We ran r2SCAN+rVV10 on rhombohedral Mn₃Re₂O₁₀ in R3̄m, #166 and found that its exfoliation energy per unit area is 13.4 meV/Å².
We ran r2SCAN+rVV10 on rhombohedral Sb₂Se₃ in R3̄m, #166 and found that its exfoliation energy per unit area is 19.7 meV/Å².
We ran r2SCAN+rVV10 on HgGa2I2 in R-3m and found that its exfoliation energy per unit area is 13.0 meV/Å², its energy per atom required to isolate a layer from the bulk is 44 meV per atom and its ionisation energy I of the free-standing layer is 4.82 eV.
When monoclinic LiMnI₃ in C2/m, #12 is calculated with r2SCAN+U+rVV10, the exfoliation energy per unit area is 12.9 meV/Å², the energy per atom required to isolate a layer from the bulk is 39 meV per atom and the ionisation energy I of the free-standing layer is 6.73 eV.